{"compound": "EuClF", "space_group": "P4/nmm", "method": "DFT (r2SCAN)", "in-plane (ab) electron effective mass [m_e]": 0.48, "effective mass of electrons along the crystallographic c axis [m_e]": 0.62}
{"compound": "TlMnBr2F", "space_group": "P4/mmm", "method": "r²SCAN+U+rVV10", "in-plane (ab) electron effective mass [m_e]": 0.30, "effective mass of electrons along the crystallographic c axis [m_e]": 0.21}
{"compound": "double perovskite Sm2CoMnO6", "method": "r²SCAN+U", "electron effective mass at 2° from the normal to the ab plane [m_e]": 1.6, "electron effective mass along b [m_e]": 1.8, "me* (2° from [100]) [m_e]": 3.1}
{"compound": "MgCd2ZnO4", "space_group": "Imma", "method": "DFT (r2SCAN)", "electron effective mass along b [m_e]": 0.21, "effective mass of electrons along the crystallographic c axis [m_e]": 0.21, "conduction-band effective mass along a [m_e]": 0.21}
{"compound": "LiPuI4 (lithium plutonium iodide)", "space_group": "P2/m", "method": "r²SCAN+rVV10", "electron effective mass along b [m_e]": 44}
{"compound": "K3FeAs2O6", "space_group": "P-3m1", "method": "r²SCAN+U", "in-plane (ab) electron effective mass [m_e]": 4.3}
{"compound": "wurtzite BeSe", "space_group": "P63mc", "method": "DFT (r2SCAN)", "in-plane (ab) electron effective mass [m_e]": 0.48, "effective mass of electrons along the crystallographic c axis [m_e]": 0.29}
{"compound": "CsPdScCl6 (cesium palladium scandium chloride)", "space_group": "P312", "method": "r²SCAN+rVV10", "in-plane (ab) electron effective mass [m_e]": 8.6}
{"compound": "Tb(OH)2Br", "space_group": "P21/m", "method": "r²SCAN+rVV10", "conduction-band effective mass at 6° from [101] [m_e]": 0.63, "electron effective mass along b [m_e]": 1.0, "conduction-band effective mass at 13° from [10−1] [m_e]": 2.1}
{"compound": "LiMgSbO4", "space_group": "Imma", "method": "DFT (r2SCAN)", "electron effective mass along b [m_e]": 0.36, "effective mass of electrons along the crystallographic c axis [m_e]": 0.43, "conduction-band effective mass along a [m_e]": 0.49}
{"compound": "RaMn2O(PO4)2", "space_group": "C2", "method": "r²SCAN+U", "conduction-band effective mass along a [m_e]": 14, "electron effective mass along b [m_e]": 16}
{"compound": "Rb4CePu3S8", "space_group": "R-3m", "method": "r²SCAN+rVV10", "in-plane (ab) electron effective mass [m_e]": 17}
{"compound": "Na3Sc3ZrSe8 (sodium scandium zirconium selenide)", "space_group": "R-3m", "method": "DFT (r2SCAN)", "in-plane (ab) electron effective mass [m_e]": 0.72, "effective mass of electrons along the crystallographic c axis [m_e]": 1.7}